Within r²SCAN, AuAgCu6In4 (P3m1) is found to have an optical reflectance for 589 nm light of 66.77 %, a 589 nm refractive index of 2.432, an imaginary part of the refractive index at 589 nm of 4.183 and an imaginary part of the refractive index at 193 nm of 1.842. Electron carriers in La2GeMoO8 (I-4) was studied in HSE06 + spin-orbit coupling, where its peak relaxation-time-normalized power factor at 300 K equals 9.2 ×10¹⁰ W/(m K² s), its peak relaxation-time-normalized power factor at 600 K equals 15 ×10¹⁰ W/(m K² s) and its peak relaxation-time-normalized power factor at 900 K equals 16 ×10¹⁰ W/(m K² s). LaPd3Bi3 (P6_3/m) was studied in r2SCAN+rVV10, where its plasma frequency equals 2.77 eV, its vF,rms equals 3.35 ×10⁵ m/s, its ρ·λ equals 23.0 ×10⁻¹⁶ Ω m², its smallest intraband plasma frequency equals 2.48 eV, its maximum plasma frequency equals 3.27 eV and its best-axis ρλ equals 16.3 ×10⁻¹⁶ Ω m². Within PBEsol, Ru5IrNi3 (P31m) is found to have a VRH shear modulus G of 157.8 GPa, an E_Hill of 402.4 GPa, a single-crystal elastic constant C11 of 559.1 GPa, a single-crystal elastic constant C12 of 211.9 GPa, a single-crystal elastic constant C13 of 144.4 GPa and a single-crystal elastic constant C33 of 563.6 GPa. Within r2SCAN + spin-orbit coupling, Ta2FePd (P4/mmm) is found to have a μ_orb of Ta (spins ∥ c) of 0.003 μB, a μ_orb of Fe (spins ∥ c) of 0.058 μB, a μ_orb of Pd (spins ∥ c) of -0.006 μB, a mL(Fe) with spins along the a direction of 0.048 μB and a mL(Pd) with spins along the a direction of 0.007 μB. Within r²SCAN, RuGe63 (P-43m) is found to have a mass density of 5.33 g/cm³, a formation energy ΔEcp relative to the most competing phases of 30 meV atom⁻¹ and a cohesion energy of 3.90 eV per atom. Within r2SCAN+rVV10, La3N2Br3 (Cmcm) is found to have a calculated Eg of 1.51 eV. InGaSeS (P-3m1) was studied in r2SCAN+rVV10, where its electron effective mass equals 0.16 m_e. Within r²SCAN, the (100) surface plane of Sr4Sb2N (I4/mmm) (film 12.6 angstroms in thickness) is found to have a density of states N(E) averaged over approximately EF ± 0.2 eV of 0.752 states/eV per atom. Li4BiNiO6 (C2) was studied in HSE06, where its calculated Eg equals 2.25 eV. Within r2SCAN+U, CoV(PO4)2 (P2_1/m) is found to have an elastic modulus c11 of 143 GPa, an elastic modulus c12 of 6.6 GPa, an elastic modulus c13 of 64.4 GPa, an elastic modulus c22 of 124 GPa, an elastic modulus c23 of 6.3 GPa and an elastic modulus c33 of 169 GPa. Within r2SCAN+rVV10, Ru (0001) [P6_3/mmc] covered by Cu (111) [Fm-3m], lattice match 4 is found to have a work of separation W_sep of 3.98 J/m2, a minimum distance across the interface d_min of 2.44 Å and a contact potential difference V_CPD of -0.344 eV.